Simulation summary

Compound & Symmetry & Method & Remark & Result & experiment \\
\hline
Li3PtIn3O8 & R-3m & r2SCAN & - & energy above the convex hull 35 meV atom⁻¹; crystal binding energy relative to isolated atoms 4.39 eV per atom; density 6.68 g/cm^3; spin-orbit-corrected formation energy per atom -1.704 eV per atom & - \\
YU2O6 & Imm2 & r2SCAN+U & - & energy above the convex hull 15 meV atom⁻¹; density 9.31 g/cm^3 & - \\
Fr2MnFe(CN)6 & Fm-3m & r2SCAN & - & energy above the convex hull 0.0 meV atom⁻¹; density 4.08 g/cm^3; spin-orbit-corrected formation energy per atom -0.264 eV per atom & - \\
FrNaS & P4/nmm & r2SCAN+rVV10 & - & energy above the convex hull 0.0 meV atom⁻¹; density 5.02 g/cm^3; spin-orbit-corrected formation energy per atom -1.280 eV per atom & - \\
MnPa2S6 & Pnnm & r2SCAN+rVV10 & - & energy above the convex hull 71 meV atom⁻¹; crystal binding energy relative to isolated atoms 5.52 eV per atom; density 5.32 g/cm^3; spin-orbit-corrected formation energy per atom -1.571 eV per atom & - \\
syngenite K2Ca(SO4)2·H2O & - & r2SCAN & - & energy above the convex hull 0.0 meV atom⁻¹; crystal binding energy relative to isolated atoms 4.49 eV per atom; density 2.60 g/cm^3 & density 2.5707 g/cm³ (syngenite, 298 K, X-ray diffraction) \\
LiGaSnO4 & Imma & r2SCAN & - & energy above the convex hull 43 meV atom⁻¹; crystal binding energy relative to isolated atoms 4.74 eV per atom; density 5.50 g/cm^3; spin-orbit-corrected formation energy per atom -2.021 eV per atom & - \\
Sr4LaFe4CrO15 & Cm & r2SCAN+U & - & energy above the convex hull 44 meV atom⁻¹; density 5.72 g/cm^3 & - \\
Nd3MoO7 & P2_12_12_1 & r2SCAN+U & 4f levels left out & energy above the convex hull 0.0 meV atom⁻¹; density 6.75 g/cm^3; net magnetic moment excluding 4f moments 0.00 μB per formula unit & - \\
K3Fe2Cl9 & P-3m1 & r2SCAN+U+rVV10 & - & energy above the convex hull 2 meV atom⁻¹; density 2.66 g/cm^3 & - \\
K3Sc2NpS6 & C2/m & r2SCAN & - & energy above the convex hull 15 meV atom⁻¹; crystal binding energy relative to isolated atoms 4.73 eV per atom; density 3.59 g/cm^3; spin-orbit-corrected formation energy per atom -1.988 eV per atom & - \\
Tl2HfF6 & P-3m1 & r2SCAN & - & energy above the convex hull 10 meV atom⁻¹; crystal binding energy relative to isolated atoms 4.92 eV per atom; density 7.51 g/cm^3; spin-orbit-corrected formation energy per atom -3.119 eV per atom & - \\
Rb3Sr2PaSe6 & C2/m & r2SCAN+rVV10 & - & energy above the convex hull 0.0 meV atom⁻¹; crystal binding energy relative to isolated atoms 4.34 eV per atom; density 4.78 g/cm^3; spin-orbit-corrected formation energy per atom -1.890 eV per atom & - \\
CaMn2F6 & P4_2/mnm & r2SCAN+U & - & energy above the convex hull 32 meV atom⁻¹; density 3.47 g/cm^3 & - \\
Ba3ThSe5S2 & Imm2 & r2SCAN+rVV10 & - & energy above the convex hull 33 meV atom⁻¹; crystal binding energy relative to isolated atoms 4.92 eV per atom; density 5.41 g/cm^3; spin-orbit-corrected formation energy per atom -1.946 eV per atom & - \\
NaHP2O6 & C2/c & r2SCAN & - & energy above the convex hull 35 meV atom⁻¹; crystal binding energy relative to isolated atoms 4.84 eV per atom; density 2.24 g/cm^3 & - \\